DFT results

PET-OMAD-S (machine-learned potential) gives Pb3Sn (Pm-3m, #221) a cell volume of 116.4 Å³, a number of formula units Z of 1 and a volume per atom of 29.11 Å³.
SevenNet-l3i5+D3(BJ) (machine-learned potential) gives MgSnO2 (P4mm) a unit-cell volume of 66.53 Å³ and a number of formula units Z of 1.
GFN1-xTB (tight binding) gives As3Ga4P (Cm, #8) a unit cell volume of 377.3 Å³, a number of formula units Z of 2 and a volume per atom of 23.58 Å³.
rMS-RPBEl gives N2SiZn (R-3m, #166) a volume of the conventional unit cell (hexagonal axes, 12 atoms) of 104.7 Å³.
PET-OMAD-S (machine-learned potential) gives InAuS3 (C2/c) a unit cell volume (Z = 4) of 426.3 Å³.
r2SCAN gives Fe11Si5 (Pm-3m) a cell volume V (16 atoms) of 169.6 Å³.
r2SCAN predicts that BeTe3Zn2 (Imm2, #44) has a unit cell volume (12 atoms) of 317.6 Å³.
LDA predicts that GeO3Sn (R3, #146) has a volume of the conventional unit cell (hexagonal axes) of 432.4 Å³ and a number of formula units Z of 6.
r2SCAN+U gives F2KMn (Pmmm, #47) a volume of the conventional unit cell of 136.3 Å³ and a number of atoms in the cell of 8.
PBEsol+D3(BJ) predicts that AgBr4Ga (C2, #5) has a unit cell volume (Z = 2) of 346.8 Å³.
r2SCAN predicts that AsFe4P3Te4 (P1, #1) has a unit cell volume of 203.1 Å³ and a number of formula units Z of 1.
PBEsol gives Co4GaMn3 (I41/amd, #141) a cell volume V of 355.4 Å³, a number of atoms in the cell of 32 and a volume per atom of 11.11 Å³.
PBEsol predicts that HfO8Sn3 (Immm, #71) has a cell volume V (Z = 2) of 294.6 Å³.
vdW-DF3-opt2 predicts that Rh2Sn (Pnma, #62) has a unit cell volume (12 atoms) of 189.6 Å³.
r2SCAN gives Sc2Tl (P63/mmc, #194) a unit-cell volume (Z = 2) of 138.1 Å³ and a volume per atom of 23.02 Å³.
PBEsol predicts that BiNbO4 (P-4m2, #115) has a conventional cell volume (6 atoms) of 73.36 Å³.
rev-vdW-DF2 gives TlPb2F5 (I4/mmm) a unit-cell volume of 298.0 Å³, a number of formula units Z of 2 and a volume per atom of 18.62 Å³.
PBEsol gives Co2GePt2Si (P-6m2, #187) a unit cell volume (6 atoms) of 78.00 Å³.
r2SCAN+rVV10 gives GeO6Sr2Ti (P4/mmm, #123) a cell volume V of 114.1 Å³, a number of atoms in the cell of 10 and a volume per atom of 11.41 Å³.
r2SCAN predicts that Tl2ZrF6 (P-3m1) has a cell volume V (9 atoms) of 156.0 Å³ and a volume per atom of 17.33 Å³.
r2SCAN gives CuGe2MnSr (I-4m2, #119) a unit cell volume (Z = 2) of 194.6 Å³ and a volume per atom of 19.46 Å³.
r2SCAN+rVV10 gives Ag2Cu2Zn (R-3m, #166) a cell volume (hexagonal axes) of 212.3 Å³ and a number of formula units Z of 3.
LDA gives 2H-Te2W a volume of the unit cell (Z = 2) of 146.2 Å³.
r2SCAN+rVV10 predicts that KGe3P3 (C2/m) has a unit cell volume of 664.4 Å³ and a number of atoms in the cell of 28.